First-principles data

K2 Pa1 Se4 Sr1 in P2/m by r²SCAN+rVV10 shifted to the HSE06 gap -> calculated blueshift of the absorption onset from the bandgap 0.26 eV, absorption threshold for vertical transitions at α = 10 μm⁻¹ 4.46 eV, coefficient of direct absorption for 589 nm light 0.00 per μm, ideal solar cell efficiency for a 0.5 μm thick absorber with direct absorption only 7.6 %
N6 Si2 Sr5 in C2/c by r²SCAN shifted to the HSE06 gap -> calculated blueshift of the absorption onset from the bandgap 0.82 eV, absorption threshold for vertical transitions at α = 10 μm⁻¹ 3.66 eV, coefficient of direct absorption for 589 nm light 0.00 per μm, ideal solar cell efficiency for a 0.5 μm thick absorber with direct absorption only 2.3 %
Cu2 Mg1 O4 in I41/amd by r²SCAN shifted to the HSE06 gap -> calculated blueshift of the absorption onset from the bandgap 0.30 eV, absorption threshold for vertical transitions at α = 10 μm⁻¹ 3.13 eV, coefficient of direct absorption for 589 nm light 0.00 per μm, ideal solar cell efficiency for a 0.5 μm thick absorber with direct absorption only 6.8 %
As4 Be3 K2 Si1 in C222 by r²SCAN shifted to the HSE06 gap -> calculated blueshift of the absorption onset from the bandgap 0.08 eV, absorption threshold for vertical transitions at α = 10 μm⁻¹ 3.45 eV, coefficient of direct absorption for 589 nm light 2.2 per μm, ideal solar cell efficiency for a 0.5 μm thick absorber with direct absorption only 27.3 %